Simulation summary

Compound, Symmetry, Functional, Result
orthorhombic Sr₂Pt₃Ge₅, Ibam, r²SCAN, strontium 4d density of states at the Fermi energy per eV per strontium atom 0.27; platinum 5d density of states at the Fermi energy per eV per platinum atom 0.23; germanium 4s density of states at the Fermi energy per eV per germanium atom 0.053; germanium 4p density of states at the Fermi energy per eV per germanium atom 0.31
monoclinic In₈Ga₃Bi₂, C2/m, r²SCAN, indium 5s density of states at the Fermi energy per eV per indium atom 0.11; indium 5p density of states at the Fermi energy per eV per indium atom 0.29; gallium 4s density of states at the Fermi energy per eV per gallium atom 0.086; gallium 4p density of states at the Fermi energy per eV per gallium atom 0.30; bismuth 6s density of states at the Fermi energy per eV per bismuth atom 0.046; bismuth 6p density of states at the Fermi energy per eV per bismuth atom 0.40
monoclinic ScZn₁₁Ge, C2/m, r²SCAN, scandium 3d density of states at the Fermi energy per eV per scandium atom 0.80; zinc 3d density of states at the Fermi energy per eV per zinc atom 0.007; germanium 4s density of states at the Fermi energy per eV per germanium atom 0.075; germanium 4p density of states at the Fermi energy per eV per germanium atom 0.22
orthorhombic perovskite EuNbO₃, -, r²SCAN, europium 5d density of states at the Fermi energy per eV per europium atom 0.060; europium 4f density of states at the Fermi energy per eV per europium atom 0.22; niobium 4d density of states at the Fermi energy per eV per niobium atom 1.15; oxygen 2p density of states at the Fermi energy per eV per oxygen atom 0.063
Zr3Sb, I-4, r²SCAN, zirconium 4d density of states at the Fermi energy per eV per zirconium atom 0.69; antimony 5s density of states at the Fermi energy per eV per antimony atom 0.009; antimony 5p density of states at the Fermi energy per eV per antimony atom 0.076
monoclinic Hf₆C₃O₂N, C2/m, r²SCAN, hafnium 5d density of states at the Fermi energy per eV per hafnium atom 0.37; carbon 2p density of states at the Fermi energy per eV per carbon atom 0.058; oxygen 2p density of states at the Fermi energy per eV per oxygen atom 0.076; nitrogen 2p density of states at the Fermi energy per eV per nitrogen atom 0.080
HfNi6Sn, P4/mmm, r²SCAN, hafnium 5d density of states at the Fermi energy per eV per hafnium atom 0.10; nickel 3d density of states at the Fermi energy per eV per nickel atom 0.22; tin 5s density of states at the Fermi energy per eV per tin atom 0.020; tin 5p density of states at the Fermi energy per eV per tin atom 0.21
tetragonal LiSc₂SnO, P4/mmm, r²SCAN, scandium 3d density of states at the Fermi energy per eV per scandium atom 0.77; tin 5s density of states at the Fermi energy per eV per tin atom 0.008; tin 5p density of states at the Fermi energy per eV per tin atom 0.096; oxygen 2p density of states at the Fermi energy per eV per oxygen atom 0.035
orthorhombic BaSr₂Pd, Pnna, r²SCAN, barium 5d density of states at the Fermi energy per eV per barium atom 0.53; strontium 4d density of states at the Fermi energy per eV per strontium atom 0.38; palladium 4d density of states at the Fermi energy per eV per palladium atom 0.026
Ti4PdC2, Cmcm, r²SCAN, titanium 3d density of states at the Fermi energy per eV per titanium atom 0.69; palladium 4d density of states at the Fermi energy per eV per palladium atom 0.22; carbon 2p density of states at the Fermi energy per eV per carbon atom 0.077
tetragonal Ta₃Ru₅B₂, P4/mbm, r²SCAN, tantalum 5d density of states at the Fermi energy per eV per tantalum atom 0.26; ruthenium 4d density of states at the Fermi energy per eV per ruthenium atom 0.080; boron 2p density of states at the Fermi energy per eV per boron atom 0.008
tetragonal ZrIrCu₂, I4/mmm, r²SCAN, zirconium 4d density of states at the Fermi energy per eV per zirconium atom 0.44; iridium 5d density of states at the Fermi energy per eV per iridium atom 0.20; copper 3d density of states at the Fermi energy per eV per copper atom 0.084